Computed values

Within DFT (r2SCAN), Pb1 Se1 Sn1 Te1 in P21/m is found to have a cell volume (Z = 2) of 247.5 Å³. U2O2IBr in P4mm was studied in r2SCAN+rVV10, where its volume of the unit cell equals 136.1 Å³ and its number of formula units Z equals 1. Within DFT (r2SCAN), BaPtTeO6 in P312 is found to have a conventional cell volume (9 atoms) of 139.5 Å³. Within DFT (r2SCAN), Ca2Al3Ge (calcium aluminum germanide) in R-3m is found to have a cell volume V (hexagonal axes, 18 atoms) of 371.0 Å³.